Calculated properties

Within DFT-r2SCAN, Ga5AlN6 (P31m) is found to have a lowest ω_opt(Γ) (< 0 if imaginary) of 151.2 cm-1, an average lattice thermal conductivity at room temperature of 135.3 W/m·K, a κ_lat ⊥ c at room temperature of 135.8 W/m·K, a κ_L along the c axis at room temperature of 134.2 W/m·K and a Tr(κ_L)/3 at room temperature with zero isotopic mass variance of 146.4 W/m·K.
tricopper arsenide (P6322, No. 182) was studied in DFT-HSE06, where its lowest ω_opt(Γ) (< 0 if imaginary) equals -72.33 cm-1.
Within MACE-MPA-0 (machine-learned potential), HfSiO4 (P63mc) (on the lattice of TiSiO4) is found to have a lowest ω_opt(Γ) (< 0 if imaginary) of -234.9 cm-1.
NiSb2 (Fm-3m) was studied in optB88-vdW, where its lowest ω_opt(Γ) (< 0 if imaginary) equals 113.6 cm-1.
Within DFT-PBEsol, MnSiO3 (R-3) is found to have a lowest ω_opt(Γ) (< 0 if imaginary) of 169.6 cm-1.
D019 WCo3 (under biaxial strain of -3% in the (0001) plane, other dimensions fixed) was studied in EAM (force field), where its lowest ω_opt(Γ) (< 0 if imaginary) equals -79.37 cm-1.
Within DFT-PBEsol, TiNbMoAl (P4mm, No. 99) (shear strain of +5.4% between the [001] and [110] directions) is found to have a lowest ω_opt(Γ) (< 0 if imaginary) of 155.5 cm-1.
Within DFT-PBEsol, L12 titanium trialuminide (Pm-3m, No. 221) (+0.5% [110] uniaxial strain) is found to have a lowest ω_opt(Γ) (< 0 if imaginary) of 259.9 cm-1.